First-principles data

When FeInIr₂O₇ (Imma) is calculated with PBEsol (remark: not the ground state), the volume of the unit cell is 477.3 Å³ and the number of atoms in the cell is 44. We ran r2SCAN on FeNaPd₂ (P4/mmm) and found that its volume of the unit cell is 60.24 Å³, its number of formula units Z is 1 and its volume per atom is 15.06 Å³. We ran HSEsol+SOC on Zr3CoAu5Al3 (Imm2) and found that its volume of the unit cell is 402.9 Å³, its number of atoms in the cell is 24 and its volume per atom is 16.79 Å³. When Cs3Sc2Cl9 (R-3c) is calculated with r2SCAN+rVV10, the volume of the unit cell (hexagonal axes, 84 atoms) is 2452 Å³. When CuHf2 (C2/m) is calculated with SevenNet-l3i5 (machine-learned potential) (remark: doubtful: it relaxed to a cell whose proportions differ from the given one's by over 8%), the volume of the unit cell (Z = 4) is 226.6 Å³ and the volume per atom is 18.88 Å³. We ran SevenNet-l3i5 (machine-learned potential) on BaSrLa2F10 (C2) and found that its volume of the unit cell is 458.4 Å³ and its number of atoms in the cell is 28. When Al₄Ba₄NOP₄ (Cmmm) is calculated with r2SCAN-L, the volume of the unit cell (28 atoms) is 677.2 Å³. When SeZn (R3m) is calculated with PBEsol, the volume of the unit cell (hexagonal axes, Z = 9) is 402.4 Å³. We ran PBEsol on WVSiGe3 (Amm2) and found that its volume of the unit cell is 170.5 Å³, its number of atoms in the cell is 12 and its volume per atom is 14.21 Å³. We ran LAK on HfPdRh₂ (P4/mmm) and found that its volume of the unit cell (Z = 1) is 64.09 Å³. We ran r2SCAN-L on As₂S₂Te (I4/mmm) and found that its volume of the unit cell is 223.8 Å³, its number of atoms in the cell is 10 and its volume per atom is 22.38 Å³. When Cs₂PdPt₂Se₄ (Fmmm) is calculated with r2SCAN+rVV10, the volume of the unit cell is 1024 Å³ and the number of formula units Z is 4.